First-principles data

According to r2SCAN meta-GGA, PtRu (space group #129) has an electric field gradient asymmetry η at the ruthenium nucleus of 0.00.

According to r2SCAN meta-GGA, AlMgCa2 (space group #123) has an electric field gradient asymmetry η at the aluminum nucleus of 0.00, a magnitude of the Al quadrupole coupling constant of 2.80 MHz and a highest Al NQR frequency of 0.841 MHz.

According to r2SCAN meta-GGA, LiMgN2H18B3 (space group #176) has an electric field gradient asymmetry η at the boron nucleus of 0.03, a magnitude of the B quadrupole coupling constant of 0.180 MHz, a highest B NQR frequency of 0.090 MHz, an electric field gradient Vzz at N of -6.51 ×10²¹ V/m², an electric field gradient asymmetry η at the nitrogen nucleus of 0.00 and a magnitude of the N quadrupole coupling constant of 3.22 MHz.

According to r2SCAN meta-GGA, thiospinel Hf2CuS4 has an electric field gradient asymmetry η at the sulfur nucleus of 0.00, a magnitude of the S quadrupole coupling constant of 4.08 MHz and a highest S NQR frequency of 2.04 MHz.

According to r2SCAN meta-GGA, yttrium(III) borohydride (space group #226) has an electric field gradient asymmetry η at the hydrogen nucleus of 0.21, a magnitude of the H quadrupole coupling constant of 0.119 MHz and a highest H NQR frequency of 0.096 MHz.

According to r2SCAN meta-GGA, Ba4KB3N6 (space group #229) has an electric field gradient asymmetry η at the boron nucleus of 0.00, a magnitude of the B quadrupole coupling constant of 3.49 MHz, a highest B NQR frequency of 1.74 MHz, an electric field gradient Vzz at N of -1.29 ×10²¹ V/m², an electric field gradient asymmetry η at the nitrogen nucleus of 0.00 and a magnitude of the N quadrupole coupling constant of 0.637 MHz.

At the r²SCAN+rVV10 level, Ba6RhSb2 (space group P-62m) shows an electric field gradient asymmetry η at the rhodium nucleus of 0.00, an electric field gradient Vzz at Sb of -2.35 ×10²¹ V/m², an electric field gradient asymmetry η at the antimony nucleus of 0.00, a magnitude of the Sb quadrupole coupling constant of 30.9 MHz and a highest Sb NQR frequency of 9.27 MHz.

At the r2SCAN meta-GGA level, PtRuCrW (space group #47) shows an electric field gradient asymmetry η at the ruthenium nucleus of 0.40.

At the r²SCAN+rVV10 level, Ag2MgGaTe4 (space group I-4) shows an electric field gradient asymmetry η at the tellurium nucleus of 0.40.

At the r2SCAN meta-GGA level, SrZr3O4F6 (space group Fm-3m) shows an electric field gradient asymmetry η at the oxygen nucleus of 0.00, a magnitude of the O quadrupole coupling constant of 0.147 MHz, a highest O NQR frequency of 0.044 MHz, an electric field gradient Vzz at F of 8.20 ×10²¹ V/m² and an electric field gradient asymmetry η at the fluorine nucleus of 0.04.

At the r²SCAN+rVV10 level, TlHgI (space group P4/nmm) shows an electric field gradient asymmetry η at the thallium nucleus of 0.00, an electric field gradient Vzz at I of -0.47 ×10²¹ V/m², an electric field gradient asymmetry η at the iodine nucleus of 0.00, a magnitude of the I quadrupole coupling constant of 7.76 MHz and a highest I NQR frequency of 2.33 MHz.

According to r2SCAN meta-GGA, Cr2AlS4 (space group #227) has an electric field gradient asymmetry η at the sulfur nucleus of 0.00, a magnitude of the S quadrupole coupling constant of 9.13 MHz and a highest S NQR frequency of 4.56 MHz.